crystal & symmetry & functional & remark & result \\
\hline
Bi2AgNa3O6 & C2 & HSE06 & - & volume of the conventional unit cell 334.6 Å³; number of atoms in the cell 24; volume per atom 13.94 Å³ \\
P2S2Se & Immm & PBEsol & - & cell volume 180.1 Å³; number of formula units Z 2 \\
Lu4InNbO10 & Cc & SevenNet-0+D3(BJ) (machine-learned potential) & - & volume of the conventional unit cell (64 atoms) 969.9 Å³ \\
In3TbPm2Te6 & C2/m & r2SCAN+rVV10 & - & unit cell volume (24 atoms) 817.4 Å³; volume per atom 34.06 Å³ \\
Al4NiCo3 & Im-3m & PBEsol & - & volume of the unit cell (Z = 2) 182.3 Å³ \\
Al4CS4 & Cmc21 & LDA & - & unit-cell volume (Z = 4) 691.7 Å³ \\
ZnNi3Ag2 & P4/mmm & HSE06 & doubtful: it relaxed to a cell whose proportions differ from the given one's by over 8% & cell volume 79.35 Å³; number of atoms in the cell 6; volume per atom 13.23 Å³ \\
silver thiogallate (AgGaS2) & P-6m2 & PBE+D3(BJ) & - & cell volume (8 atoms) 182.4 Å³ \\
PbCd3SeTe3 & R3m & r2SCAN & - & unit cell volume (hexagonal axes, Z = 3) 876.6 Å³ \\
Na3BN2 & Immm & r2SCAN & - & unit cell volume 162.4 Å³; number of atoms in the cell 12 \\
CaMgP2Te3Se3 & P1 & rev-vdW-DF2 & - & volume of the conventional unit cell 283.8 Å³; number of formula units Z 1 \\
IrRuW2 & C2/m & PBEsol & - & conventional cell volume (16 atoms) 234.6 Å³ \\
AlLaN2 & I-42d & HSE06 & - & volume of the conventional unit cell (Z = 4) 223.8 Å³; volume per atom 13.99 Å³ \\
Rb2Te5 & C2/m & PBEsol & - & volume of the conventional unit cell (Z = 2) 530.2 Å³; volume per atom 37.87 Å³ \\
Y4Te3S4 & C2/m & PBEsol & - & cell volume V 585.1 Å³; number of atoms in the cell 22; volume per atom 26.59 Å³ \\
RuTiLaO6 & P6322 & r2SCAN+U & - & cell volume V (Z = 2) 238.9 Å³ \\